Calculated properties

formula & symmetry & system & theory & formation energy with the Fermi level at midgap [eV] \\
\hline
La3CuSnSe7 & P6_3 & Sn_La, optimal growth conditions for forming the defect & r2SCAN+rVV10 with HSE06 band edges & 0.53 \\